DFT results

Within r²SCAN, Pd4Cu3Sb2 (space group C2/m) is found to have an antimony electric field gradient (Vzz) of -5.30 ×10²¹ V/m², a η of the EFG at Sb of 0.44, an abs(CQ) for Sb of 69.5 MHz and a frequency of the uppermost Sb NQR line of 20.1 MHz.
Within r²SCAN, Y3Mg5 (space group Cmmm) is found to have a volume per atom of 26.5 Å^3/atom.
BaSnO3(110) [Pm-3m] grown on SiB3(110) [Imma] was studied in r²SCAN+rVV10 with HSE06 band edges, where its valence band offset of BaSnO3 with respect to SiB3 equals -2.82 eV and its conduction band offset of BaSnO3 with respect to SiB3 equals -2.42 eV.
laitakarite (Bi4Se3) was studied in r²SCAN+rVV10, where its density ρ equals 8.30 g/cc, its decomposition energy (negative if stable) equals 5 meV per atom, its E_coh per atom equals 2.92 eV per atom and its N(EF) equals 0.04 per eV per atom.